We ran DFT (PBE) on SnBi [I$\bar{4}$m2] and found that its calculated electronic band gap is 0.00 eV.
When Cs2Sr9S9 [I4/mmm] is calculated with r2SCAN meta-GGA, the volume per atom is 33.2 Å3/atom.
When GaAl$_{3}$N$_{4}$ [I$\bar{4}$2m] (under biaxial strain of -1.5% in the (100) plane) is calculated with GLLB-SC (remark: doubtful), the harmonic mean of the directional hole effective masses is 0.809 m0.
We ran r2SCAN meta-GGA on HfW$_{7}$Os$_{2}$ [P4/mmm] and found that its ρ$_{calc}$ is 19.18 g/cc, its cohesive energy (E$_{coh}$) is 7.88 eV/atom and its DOS at the Fermi level is 0.534 per eV per atom.
When GdAu [Pm$\bar{3}$m] is calculated with DFT (PBE), the ρ$_{calc}$ is 12.13 g/cc, the E$_{hull}$ (compound itself excluded from the hull) is 26 meV/atom, the cohesive energy (E$_{coh}$) is 4.21 eV/atom and the DOS at the Fermi level is 0.73 per eV per atom.
We ran LAK on AlScIn2N4 [I-4m2] and found that its calculated minimum direct band gap is 2.033 eV.
When In$_{2}$SnS$_{4}$ [Fd$\bar{3}$m] is calculated with HSE06 hybrid DFT, the calculated electronic band gap is 0.57 eV.
When Rb$_{2}$Hg$_{3}$Se$_{4}$ [Ibam] is calculated with DFT (PBE), the ρ$_{calc}$ is 6.12 g/cc, the E$_{hull}$ (compound itself excluded from the hull) is -66 meV/atom and the cohesive energy (E$_{coh}$) is 1.99 eV/atom.
We ran r2SCAN+rVV10 on Cs$_{2}$CdMn$_{2}$S$_{4}$ [P4$_{2}$/nnm] and found that its magnetization M is 0.00 μ_B/atom.
When Sc$_{4}$MgAl$_{8}$ [R3m] is calculated with r2SCAN meta-GGA, the magnetization M is 0.18 μ_B/atom.
We ran DFT (PBEsol) on a Mg$_{\mathrm{Ti}}$[0] center (site 1 of 2) in MgNiTi$_{2}$O$_{6}$ [R3] (40-atom supercell) and found that its average outward relaxation of the first-neighbor shell around the defect is 0.105 Å and its displacement d$_{max}$ of the most displaced host atom is 0.168 Å.
We ran r2SCAN+rVV10 on CrVTe$_{2}$I [Pnma] and found that its volume per atom is 26.4 Å3/atom.
We ran PBE+D3(BJ) on a nanosheet of HfSeTe [P3m1] (3L) and found that its cleavage energy is 0.48 J/m2.
We ran PET-OMat-S (machine-learned potential) on InGaN2 [P-4m2] and found that its E$_{form}$ is -0.19 eV/atom.
When ScTiCr$_{2}$B$_{6}$ [Amm2] (spin-restricted) is calculated with r2SCAN meta-GGA, the ρ$_{calc}$ is 4.95 g/cc, the cohesive energy (E$_{coh}$) is 5.97 eV/atom and the DOS at the Fermi level is 0.34 per eV per atom.
When Cu2CdI4 [I-42m] is calculated with DFT (PBE), the ρ$_{calc}$ is 5.12 g/cc, the E$_{hull}$ (compound itself excluded from the hull) is 8 meV/atom and the cohesive energy (E$_{coh}$) is 2.21 eV/atom.